Computed values

Q: What does DFT (r2SCAN) give for cubic Pu1 Rh3 (Pm-3m, No. 221) (under biaxial strain of +3.6% in the (111) plane, other dimensions fixed) (remark: without LO-TO splitting)?
A: The maximum zone-center phonon frequency (no LO-TO splitting) is 151 cm⁻¹.

Task: estimate the DFT (LDA) result for CdI2-type CoBr2.
Answer: aggregate shear modulus 17.4 GPa, E (polycrystalline average) 44.2 GPa, isotropic Poisson ratio ν 0.269, elastic modulus C11 96.9 GPa, elastic modulus C12 32.5 GPa and elastic modulus C13 13.6 GPa

Q: What does hybrid DFT (HSE06) give for monoclinic Bi2 Mo1 O6 (P21/c, No. 14)?
A: The static relative permittivity is 33.3.

Q: What does r²SCAN with HSE06 band edges give for Pr_{Na} in monoclinic Na3 O6 Rb2 Re1 (C2/m, No. 12) (Wyckoff site 4h, x = 0, y = 0.17, z = 0.5, growth conditions giving the lowest defect formation energy) (remark: further charges may be stable)?
A: The defect formation energy with E_F halfway between the VBM and CBM is -1.36 eV.

Q: What does r²SCAN+rVV10 give for Ca6As2PN (P21/c)?
A: The hole effective mass at 2° from the normal to the ab plane is 0.84 mₑ, the hole effective mass along [010] is 1.7 mₑ and the hole band mass in a direction inclined at 2° to [100] is 3.2 mₑ.

Task: estimate the DFT (r2SCAN) result for orthorhombic P1 Sb3 Sc4 (Cmmm, No. 65).
Answer: principal component of the electric field gradient at the phosphorus site 0.28 ×10²¹ V/m² and (V_xx − V_yy)/V_zz at the P site 0.60

Q: What does DFT (r2SCAN) give for rhombohedral F12 K2 Rb1 Rh3 (R-3m, No. 166)?
A: The 4p orbital population per Rb atom (occupied states) is 6.0, the centroid of the occupied Rb 4p PDOS (E_VBM = 0) is -8.55 eV, the 3p orbital population per K atom (occupied states) is 6.0, the centroid of the occupied K 3p PDOS (E_VBM = 0) is -11.90 eV, the 4d orbital population per Rh atom (occupied states) is 7.1 and the centroid of the occupied Rh 4d PDOS (E_VBM = 0) is -2.07 eV.

Q: What does DFT (r2SCAN) give for Ca2MgAg5 (I4/mmm)?
A: The reflectance trough wavelength is 540 nm and the R at the reflectance dip is 60 %.